Rb$_{3}$VO(CO$_{3}$)(O$_{2}$)$_{2}$ (Cm) was studied in DFT-r2SCAN, where its cell volume V equals 430.8 Å³ and its number of formula units Z equals 2. Ga<sub>10</sub>Co<sub>2</sub>HfSr (Pmmm) was studied in MACE-MPA-0 (machine-learned potential), where its cell volume V (Z = 1) equals 242.2 Å³ and its volume per atom equals 17.30 Å³. Within r²SCAN+rVV10, Ba$_{11}$Ga$_{9}$C$_{60}$ (Amm2) is found to have a cell volume V (160 atoms) of 2424 Å³. Co2PdSn4 (R-3m) was studied in r²SCAN-L, where its cell volume V (hexagonal axes) equals 401.4 Å³ and its number of formula units Z equals 3. indium selenide chloride (R3m) was studied in HSE06+D3, where its cell volume V (hexagonal axes, Z = 3) equals 230.5 Å³. K$_{2}$Ba$_{2}$O$_{3}$ (I2$_{1}$3) was studied in DFT-r2SCAN, where its cell volume V (28 atoms) equals 576.2 Å³ and its volume per atom equals 20.58 Å³. Within DFT-PBE, Al$_{6}$SiGe (P-6m2) is found to have a cell volume V (8 atoms) of 133.4 Å³ and a volume per atom of 16.68 Å³. Within DFT-r2SCAN, K$_{3}$LaF$_{6}$ (P2$_{1}$/c) is found to have a cell volume V (Z = 2) of 395.8 Å³. Within r²SCAN+U, alpha-vanadium pentoxide (Pmmn) is found to have a cell volume V (Z = 2) of 178.8 Å³. TlMgInI$_{2}$Br$_{4}$ (C2) was studied in DFT (LDA) (remark: doubtful: it relaxed to a cell whose proportions differ from the given one's by over 8%), where its cell volume V (18 atoms) equals 577.4 Å³ and its volume per atom equals 32.08 Å³. Within DFT-PBE, Cd3PSb (Cmme) is found to have a cell volume V (Z = 4) of 550.2 Å³. Sr$_{3}$Ni$_{2}$Cu$_{2}$Sb$_{4}$ (P-3m1) was studied in r²SCAN+rVV10, where its cell volume V (Z = 1) equals 270.4 Å³ and its volume per atom equals 24.58 Å³. Ba$_{4}$ZnCdAs$_{2}$Sb$_{2}$ (Cm) was studied in PET-OMat-S (machine-learned potential), where its cell volume V equals 707.0 Å³, its number of formula units Z equals 2 and its volume per atom equals 35.35 Å³. BaSrNb$_{2}$O$_{6}$ (P4/mmm) was studied in DFT-PBEsol (remark: doubtful), where its cell volume V (10 atoms) equals 132.2 Å³ and its volume per atom equals 13.22 Å³. Within r²SCAN+rVV10, C9H12N4S2 (Fdd2) is found to have a cell volume V (Z = 8) of 2087 Å³ and a volume per atom of 9.660 Å³. Within DFT (LDA), SnPbCl$_{2}$I$_{2}$ (P-1) is found to have a cell volume V (12 atoms) of 387.2 Å³.